hexagonal Mn12Nb2P7 [P-6, No. 174] was studied in DFT-r2SCAN, where its computed energy band gap equals 0.00 eV. orthorhombic Cu2GeSe3 [Imm2, No. 44] ((001) plane strained biaxially by +1%, remaining dimensions unchanged) was studied in DFT-r2SCAN, where its DOS near EF (about ±0.2 eV) equals 0.138 states/eV per atom, its ΔE vs. the undeformed cell equals 1.959 meV/atom and its avg. in-plane stress (+ = tension) equals 1.413 GPa. K3LuSb2 [Ibam] was studied in r2SCAN+rVV10, where its computed energy band gap equals 1.51 eV. tetragonal Cu4Ce3As4O2 [I4/mmm, No. 139] was studied in DFT-HSE06, where its magnitude of the largest Ce magnetic moment within atomic spheres equals 0.95 Bohr magnetons. Within r2SCAN+rVV10, tetragonal Sc2Sr3O5Br2 [I4/mmm, No. 139] is found to have an electron effective mass m* of 0.84 mₑ. A silicon substitutional on gallium (SiGa) in tetragonal AlGaAg2S4 [I-4, No. 82] was studied in DD-RSH-CAM (remark: further charges may be stable), where its (+/-) transition level above the valence band equals 3.20 eV and its (+/-) transition level below the conduction band equals 0.13 eV. Within r2SCAN+rVV10, non-crystalline Ga2O3–In2O3–ZnO–SnO2 (34.4 mol% Ga2O3, 21.9 mol% In2O3, 26.6 mol% ZnO, 17.2 mol% SnO2) (remark: a learned potential made the glass) is found to have a ρ of 6.038 g/cm³, an E-modulus of 114.736 GPa, a mean coordination of the cations of 5.058, a bond length (mean) of 2.023 angstrom and a per-atom formation energy of -1.845 eV/atom. Within r2SCAN + spin-orbit coupling, CsRb2AlBi2 [Ibam] is found to have a valence-band spin splitting of 0.00 meV, a linear-in-k valence-band spin-splitting parameter of 0.00 eV Å, a conduction-electron spin splitting of 0.00 meV and a CB spin-splitting coefficient α of 0.00 eV Å.